Simulation summary

Q: What does DFT-r2SCAN give for Co2LaAs2 [I4/mmm, #139]?
A: The unit-cell volume is 172.6 Å³, the number of atoms in the cell is 10 and the volume per atom is 17.26 Å³.

Task: estimate the PET-OMat-S (machine-learned potential) result for molybdenum (Mo) [I4/mmm, #139].
Answer: cell volume V 32.30 Å³, number of atoms in the cell 2 and volume per atom 16.15 Å³

Q: What does DFT (LDA) give for VTaO5 [Pm, #6]?
A: The unit-cell volume is 83.27 Å³, the number of formula units Z is 1 and the volume per atom is 11.90 Å³.

Task: estimate the SCAN+rVV10 result for K3SH [Pm-3m, #221].
Answer: cell volume 124.0 Å³ and number of formula units Z 1

Q: What does r2SCAN+rVV10 give for Mg6Li4Rb5H7F14 [Cmmm, #65]?
A: The volume of the unit cell (Z = 2) is 860.4 Å³.

Q: What does WC give for Ru2Pt2GeSi3 [Pm, #6]?
A: The volume of the conventional unit cell is 116.1 Å³ and the number of formula units Z is 1.

Q: What does r2SCAN+SOC give for BaAg2ZnSb [Imm2]?
A: The volume of the conventional unit cell (10 atoms) is 250.7 Å³ and the volume per atom is 25.07 Å³.

Q: What does r2SCAN+rVV10 give for V2Ni2AgNaO8 [P2_1/m, #11]?
A: The unit cell volume is 316.7 Å³ and the number of atoms in the cell is 28.

Task: estimate the r2SCAN+SOC result for Pt4Zn3Nb [I4/mmm, #139].
Answer: cell volume (16 atoms) 238.6 Å³ and volume per atom 14.91 Å³

Q: What does r2SCAN+U+rVV10 give for Co2OI2 [I4/mmm, #139]?
A: The volume of the conventional unit cell is 229.4 Å³, the number of formula units Z is 2 and the volume per atom is 22.94 Å³.

Task: estimate the r2SCAN+rVV10 result for Cr3BS6 [R-3, #148].
Answer: cell volume V (hexagonal axes, 60 atoms) 1012 Å³ and volume per atom 16.86 Å³

Task: estimate the DFT-PBEsol result for AlNiRu2 [Fm-3m, #225].
Answer: volume of the unit cell 201.4 Å³, number of atoms in the cell 16 and volume per atom 12.59 Å³

Q: What does DFT-r2SCAN give for NaLiNb2O6 [R3]?
A: The volume of the conventional unit cell (hexagonal axes) is 340.9 Å³, the number of atoms in the cell is 30 and the volume per atom is 11.36 Å³.

Task: estimate the DFT-r2SCAN result for Pt5FeLi4 [P-6m2, #187].
Answer: conventional cell volume 137.4 Å³ and number of formula units Z 1

Task: estimate the rev-vdW-DF2 result for InB2P3 [Cmcm, #63].
Answer: volume of the conventional unit cell 390.6 Å³, number of atoms in the cell 24 and volume per atom 16.28 Å³

Task: estimate the DFT-r2SCAN result for beta-tungsten monoboride [Cmcm, #63].
Answer: unit-cell volume (Z = 4) 82.77 Å³

Q: What does SevenNet-l3i5 (machine-learned potential) give for NiRu2GeSi2 [P4/mmm, #123]?
A: The conventional cell volume is 77.10 Å³, the number of atoms in the cell is 6 and the volume per atom is 12.85 Å³.

Q: What does DFT-HSE06 give for L12 CoNi3?
A: The conventional cell volume (Z = 1) is 44.29 Å³.

Task: estimate the PBE+D3 result for stannic oxide (SnO2) [P6_3mc, #186].
Answer: unit cell volume 78.80 Å³ and number of atoms in the cell 6

Task: estimate the DFT-r2SCAN result for TiSbP3 [Pm, #6].
Answer: unit cell volume (5 atoms) 94.42 Å³ and volume per atom 18.88 Å³

Q: What does DFT-HSE06 give for Zn3Ga4Ba [P4/mmm, #123]?
A: The unit cell volume is 166.8 Å³ and the number of atoms in the cell is 8.

Task: estimate the DFT-PBEsol result for V3MgO8 [C2/m, #12].
Answer: cell volume V (24 atoms) 284.5 Å³ and volume per atom 11.85 Å³

Q: What does rMS-RPBEl give for Zn3Al [R-3m, #166]?
A: The volume of the unit cell (hexagonal axes) is 179.1 Å³ and the number of atoms in the cell is 12.

Task: estimate the DFT-r2SCAN result for RhLaGe [Pnma, #62].
Answer: unit cell volume (Z = 4) 248.4 Å³

Q: What does r2SCAN+rVV10 give for caesium calcium bromide (CsCaBr3) [P6_3/mmc, #194]?
A: The unit cell volume (10 atoms) is 362.1 Å³.

Task: estimate the DFT-r2SCAN result for AgS2 [P2/c, #13].
Answer: volume of the conventional unit cell (12 atoms) 251.3 Å³

Q: What does DFT-PBEsol give for HfZrGeTiO8 [I-4, #82]?
A: The unit cell volume (Z = 2) is 250.7 Å³.

Task: estimate the DFT-r2SCAN result for Ga2Pt5Sc [I4/mmm, #139].
Answer: unit cell volume 243.7 Å³, number of atoms in the cell 16 and volume per atom 15.23 Å³

Q: What does r2SCAN+D3(BJ) give for orthorhombic SiSe2 [Ibam]?
A: The volume of the conventional unit cell (12 atoms) is 335.6 Å³.

Q: What does r2SCAN+D3(BJ)-ATM+SOC give for SnZrHf2S8 [C2/m, #12]?
A: The unit cell volume (Z = 2) is 550.7 Å³ and the volume per atom is 22.95 Å³.

Q: What does SevenNet-l3i5 (machine-learned potential) give for In6P5As [C2, #5]?
A: The volume of the conventional unit cell (Z = 2) is 646.7 Å³.

Task: estimate the DFT-r2SCAN result for GaIr2Sr2Ge [P4mm, #99].
Answer: cell volume V 140.2 Å³ and number of formula units Z 1